First-principles data

| compound | symmetry | theory | remark | result |
|---|---|---|---|---|
| H1 Mg2 N1 | R-3m | SCAN | - | volume of the conventional unit cell (hexagonal axes) 153.2 Å³; number of atoms in the cell 12 |
| Cd2 Mg1 S2 Se1 | Imm2 | PBE | - | volume of the conventional unit cell 313.5 Å³; number of atoms in the cell 12 |
| Ir4 Sb4 Sc1 Ta2 Y1 | Pm | PBEsol | - | volume of the conventional unit cell 246.5 Å³; number of formula units Z 1 |
| Se3 V2 | R-3c | HSE06 | not the ground state; doubtful | volume of the conventional unit cell (hexagonal axes, 30 atoms) 551.5 Å³; volume per atom 18.38 Å³ |
| MgSeO4 | Pnma | r2SCAN | - | volume of the conventional unit cell (Z = 4) 297.4 Å³ |
| Ge2 Te1 | C2/m | PET-OMat-S (machine-learned potential) | - | volume of the conventional unit cell 713.2 Å³; number of formula units Z 8 |
| Ca2 Nb1 O6 Y1 | Cc | r2SCAN | - | volume of the conventional unit cell 588.8 Å³; number of formula units Z 4 |
| Cd1 Cs2 I6 Sn1 | Fm-3m | WC | - | volume of the conventional unit cell (Z = 4) 1768 Å³; volume per atom 44.21 Å³ |
| Mo5 Ta2 Ti1 | I4/mmm | r2SCAN | - | volume of the conventional unit cell (Z = 2) 259.0 Å³; volume per atom 16.19 Å³ |
| Cd2 Mg1 Te3 | P3m1 | r2SCAN+D4 | - | volume of the conventional unit cell 206.1 Å³; number of formula units Z 1; volume per atom 34.35 Å³ |
| Al2 Cu1 Ru1 | Cmmm | SevenNet-l3i5 (machine-learned potential) | - | volume of the conventional unit cell 391.4 Å³; number of atoms in the cell 24 |
| K3NaAu2Sb2 | Pm | SevenNet-0 (machine-learned potential) | - | volume of the conventional unit cell (8 atoms) 262.5 Å³; volume per atom 32.81 Å³ |